DFT results

monoclinic VMn2SbO6 (space group P2_1/c)
functional: r²SCAN+U
shear modulus G: 83.8 GPa
Young's modulus: 219 GPa
Poisson's coefficient ν: 0.31
density: 5.80 g/cm³
bulk modulus −V(∂P/∂V): 186 GPa
A_U: 0.06

orthorhombic FeHf2B2 (space group Cmmm)
functional: DFT (r2SCAN)
slope of ln(magnetic moment) vs. ln(volume): 5.22
bulk modulus −V(∂P/∂V): 176 GPa

tetragonal In7Ag16YB8S32 (space group I-4), (102) surface plane
functional: DFT (r2SCAN)
surface energy γ: 0.39 J m⁻²

tetragonal LiGe (space group I4_1/a), p-type carriers
functional: HSE06 with spin–orbit coupling
thermopower at 900 K for a doping level of 1e+18 cm⁻³: 0 μV K⁻¹
thermopower at 900 K for a doping level of 1e+19 cm⁻³: 2 μV K⁻¹
thermopower at 900 K for a doping level of 1e+20 cm⁻³: 26 μV K⁻¹
thermopower at 900 K for a doping level of 1e+21 cm⁻³: 70 μV K⁻¹

monoclinic ordered Sc0.125Ga0.875N (space group Cm), point defect Si_{Ga}, site 4b at 0.25 0.25 0.5
functional: hybrid DFT (HSE06)
(1+/0) CTL above the VBM: 3.36 eV
(1+/0) CTL below the CBM: 0.03 eV

Cr3Sb(PO4)6 (space group P1)
functional: r²SCAN+U
E_form: -2.18 eV atom⁻¹

tetragonal InSrN (space group P4/nmm), point defect V_{N}⁰
functional: DFT (r2SCAN)
ΔM_tot per vacancy: 0.00 Bohr magnetons

tetragonal Ga2Pd4Ca (space group P4_2/mnm)
functional: DFT (r2SCAN)
absorption cross section per particle volume (C_abs/V) for a small sphere immersed in water, 400 to 700 nm: 20 μm²/μm³
absorption cross section per particle volume (C_abs/V) for a small sphere immersed in water, 700 to 1350 nm: 5.1 μm²/μm³

monoclinic Hf2TeS6 (space group C2/m), point defect Cl_{S}, site 4i at 0.49 0 0.74
functional: hybrid DFT (HSE06)
(1+/1−) CTL above the VBM: 1.48 eV
(1+/1−) CTL below the CBM: 0.28 eV

ZnPdF6 (space group R-3), at 600 K
functional: DFT (r2SCAN)
κ_lat: 3.4 W m⁻¹ K⁻¹
lattice thermal conductivity κ_pure of isotopically pure material: 3.4 W m⁻¹ K⁻¹
κ_ph with boundary scattering for 100 nm grains: 2.9 W m⁻¹ K⁻¹
thermal diffusivity of the lattice: 1.0 mm²/s
heat capacity at constant volume (C_v): 3.24 MJ/(m³ K)
specific-heat-weighted anharmonic phonon linewidth in percent of frequency: 6.2

full-Heusler AlFe2Nb, -2% biaxial strain in the (110) plane
functional: DFT-PBEsol
lowest Γ-point phonon frequency excluding acoustic modes (imaginary reported as negative): 240.0 cm⁻¹

2H-Au
functional: optB86b-vdW
lowest Γ-point phonon frequency excluding acoustic modes (imaginary reported as negative): 41.93 cm⁻¹

Sr2CoRhSi2 (space group P-4m2)
functional: r²SCAN+rVV10
shear modulus G: 31.8 GPa
Young's modulus: 76.1 GPa
Poisson's coefficient ν: 0.20
density: 4.64 g/cm³
bulk modulus −V(∂P/∂V): 32.6 GPa
A_U: 2.5

monoclinic ordered Mg0.125Zn0.875O (space group Cm), point defect Zn_{Mg}, in the growth that favours it most
functional: r²SCAN with HSE06 band edges
formation energy (E_F = E_g/2): -0.10 eV

Pd2PtAu6 (space group C2/m)
functional: DFT (r2SCAN)
per-atom electron population of the occupied Pd(4d) states: 9.4
Pd 4d-band center vs. E_F (occupied states): -2.03 eV
per-atom electron population of the occupied Pt(5d) states: 9.2
Pt 5d-band center vs. E_F (occupied states): -2.33 eV
per-atom electron population of the occupied Au(5d) states: 9.7
Au 5d-band center vs. E_F (occupied states): -4.08 eV

monoclinic VFe2O5 (space group C2/c)
functional: r²SCAN+U
maximum altermagnetic splitting ΔE_max: 0.45 eV
average altermagnetic (AM) splitting of opposite-spin bands: 0.162 eV
energy gain of the most stable altermagnetic configuration over the lowest non-altermagnetic one: 19.5 meV per magnetic atom